Computed values

compound  space group  case  functional  remark  result  observed
MnFe2PdPt2  No. 99  -  HSEsol  not the ground state  density of states within about 0.2 eV of the Fermi energy 0.342 states/eV per atom; spin polarization P close to the Fermi level -48.36 %; largest atomic spin magnetic moment 4.325 Bohr magnetons  -
Co2AlGe2  P-3m1  -  DFT (PBEsol)  -  density of states within about 0.2 eV of the Fermi energy 0.369 states/eV per atom; Hill-averaged shear modulus G_H 73.89 GPa; VRH Young's modulus 191.6 GPa; elastic constant C11 241.1 GPa; elastic constant C12 92.65 GPa; elastic constant C13 102.0 GPa  -
Ta2MnIn  No. 123  -  M06-SX  -  density of states within about 0.2 eV of the Fermi energy 0.359 states/eV per atom  -
NiRh7Pd2  No. 5  under biaxial strain of -0.8% in the (001) plane  DFT (r2SCAN)  -  density of states within about 0.2 eV of the Fermi energy 1.330 states/eV per atom; spin polarization P close to the Fermi level -4.30 %; largest atomic spin magnetic moment 0.939 Bohr magnetons  -
SrMgZnAl2  No. 119  using the SrMgZnGa2 cell parameters  PBEsol+D3(BJ)  -  density of states within about 0.2 eV of the Fermi energy 0.430 states/eV per atom  -
Cu3Au-type MnNi3  -  -  r2SCAN+SOC  -  density of states within about 0.2 eV of the Fermi energy 0.504 states/eV per atom; largest atomic spin magnetic moment 3.623 Bohr magnetons; max. abs. orbital moment on a single atom 0.032 Bohr magnetons  ordered moment 3.18 μB (powder, for Mn, ordered, W = 0.905, neutron diffraction)
Zn3PdAg  No. 15  at p = 7.5 GPa  hybrid DFT (HSE06)  -  density of states within about 0.2 eV of the Fermi energy 0.230 states/eV per atom  -
Sc2ZrN2(11-20)  No. 166  6.4-Å-thick slab  HSEsol  -  density of states within about 0.2 eV of the Fermi energy 0.379 states/eV per atom  -
ZrHf2TaN4  No. 10  using the ZrTi2TaN4 cell parameters  r2SCAN+rVV10  -  density of states within about 0.2 eV of the Fermi energy 0.306 states/eV per atom  -
CoRh4  No. 87  -  hybrid DFT (HSE06)  -  density of states within about 0.2 eV of the Fermi energy 0.697 states/eV per atom; spin polarization P close to the Fermi level 4.26 %; Hill-averaged shear modulus G_H 115.5 GPa; VRH Young's modulus 294.7 GPa; elastic constant C11 362.1 GPa; elastic constant C12 147.6 GPa  -
rock-salt ZnTe  No. 225  -  DFT (PBEsol)  -  density of states within about 0.2 eV of the Fermi energy 0.503 states/eV per atom  -
Ga3BN3As  No. 8  at p = 9 GPa  DFT (PBEsol)  -  density of states within about 0.2 eV of the Fermi energy 0.205 states/eV per atom  -
YAu2Ga2  P4/nmm  (100) surface, 4.3 Å film  r2SCAN+SOC  doubtful: the cells may differ in a second way, such as a distortion that only some of them made, so their differences needn't come from the stated change  density of states within about 0.2 eV of the Fermi energy 0.652 states/eV per atom  -
Ni3In2Bi  No. 191  ε_biax = +2.25% in the (0001) plane, all other strains zero  LDA (VWN)  -  density of states within about 0.2 eV of the Fermi energy 0.774 states/eV per atom  -
Ga2B3N3P2  I-4m2  at 3 GPa  hybrid DFT (HSE06)  doubtful  density of states within about 0.2 eV of the Fermi energy 0.189 states/eV per atom  -
MgTiGa6  No. 123  -  DFT (PBEsol)  -  density of states within about 0.2 eV of the Fermi energy 0.396 states/eV per atom; Hill-averaged shear modulus G_H 35.37 GPa; VRH Young's modulus 92.43 GPa; elastic constant C11 126.3 GPa; elastic constant C12 53.69 GPa; elastic constant C13 53.81 GPa  -
Zr5Mo  No. 12  under biaxial strain of +2.4% in the (001) plane  SG4  -  density of states within about 0.2 eV of the Fermi energy 1.410 states/eV per atom  -
MnNiPdSe6  No. 149  -  hybrid DFT (HSE06)  not the ground state  density of states within about 0.2 eV of the Fermi energy 0.229 states/eV per atom; spin polarization P close to the Fermi level 65.65 %; largest atomic spin magnetic moment 3.663 Bohr magnetons  -
IrB  -  slab cut parallel to the (11-20) plane, t ≈ 14 Å, outermost Ir atoms replaced with Ru  vdW-DF2  -  density of states within about 0.2 eV of the Fermi energy 0.448 states/eV per atom  -
W5TaAl2  No. 115  -  hybrid DFT (HSE06)  -  density of states within about 0.2 eV of the Fermi energy 0.239 states/eV per atom  -
La2TbAg  No. 44  -  hybrid DFT (HSE06)  not the ground state  density of states within about 0.2 eV of the Fermi energy 0.899 states/eV per atom; spin polarization P close to the Fermi level -4.85 %; largest atomic spin magnetic moment 6.217 Bohr magnetons  -
Ag2Al  No. 15  using the Ag2In cell parameters  SOGGA11  -  density of states within about 0.2 eV of the Fermi energy 0.357 states/eV per atom  -
TiTaWMo  No. 47  -  DFT (r2SCAN)  -  density of states within about 0.2 eV of the Fermi energy 1.237 states/eV per atom; average Fermi velocity 4.814 10⁵ m/s; unscreened plasma energy averaged over polarisation directions 7.868 eV; ρ × λ (directional average) 4.759 10⁻¹⁶ Ω m²  -
Heusler MnNi2Al  -  -  HISS  -  density of states within about 0.2 eV of the Fermi energy 0.104 states/eV per atom; spin polarization P close to the Fermi level 94.11 %; largest atomic spin magnetic moment 4.218 Bohr magnetons  -
BaAgSi  No. 194  -  DFT (PBEsol)  -  density of states within about 0.2 eV of the Fermi energy 0.801 states/eV per atom; Hill-averaged shear modulus G_H 21.14 GPa; VRH Young's modulus 55.85 GPa; elastic constant C11 90.16 GPa; elastic constant C12 53.38 GPa; elastic constant C13 30.53 GPa  -
MoPt3(110)  No. 47  6.8-Å-thick slab  r2SCAN+SOC  -  density of states within about 0.2 eV of the Fermi energy 0.841 states/eV per atom  -
L12 CrPt3  No. 221  under biaxial strain of +1.5% in the (110) plane  DFT (r2SCAN)  -  density of states within about 0.2 eV of the Fermi energy 1.272 states/eV per atom; average Fermi velocity 3.069 10⁵ m/s; spin polarization P close to the Fermi level 49.62 %; largest atomic spin magnetic moment 3.221 Bohr magnetons; strain energy 7.861 meV per atom; average in-plane stress (tensile positive) 5.681 GPa  unstrained CrPt3 (Pm-3m): ordered moment 2.22 μB (for Cr, 300 K, ordered alloy)
ScSnTe  No. 129  under biaxial strain of +1% in the (001) plane  TM  -  density of states within about 0.2 eV of the Fermi energy 0.515 states/eV per atom; strain energy 2.165 meV per atom; average in-plane stress (tensile positive) 1.558 GPa  -
purple plague (AuAl2)  Fm-3m  -  DFT (r2SCAN)  -  density of states within about 0.2 eV of the Fermi energy 0.294 states/eV per atom; average Fermi velocity 11.25 10⁵ m/s  -
Sc3Pd2Al3Si(10-10)  No. 189  12.2-Å-thick slab  r2SCAN+SOC  -  density of states within about 0.2 eV of the Fermi energy 0.471 states/eV per atom  -
MnRh2In  No. 123  ε_biax = +2% in the (001) plane, all other strains zero  rMS-RPBEl  -  density of states within about 0.2 eV of the Fermi energy 0.559 states/eV per atom; average Fermi velocity 3.344 10⁵ m/s; spin polarization P close to the Fermi level 53.83 %; largest atomic spin magnetic moment 3.980 Bohr magnetons  -
AgCu2Al  No. 40  -  DFT (PBEsol)  -  density of states within about 0.2 eV of the Fermi energy 0.307 states/eV per atom  -